{"compound": "IrVO4", "space_group": "Cmcm, #63", "method": "r2SCAN meta-GGA", "remark": "no self-trapped carrier was found", "electron self-trapping energy [eV]": 0.00}
{"compound": "BaMgO2", "space_group": "P3_121, #152", "method": "r2SCAN meta-GGA", "remark": "no self-trapped carrier was found", "electron self-trapping energy [eV]": 0.00, "self-trapping energy of an electron on a metal or metalloid [eV]": 0.00}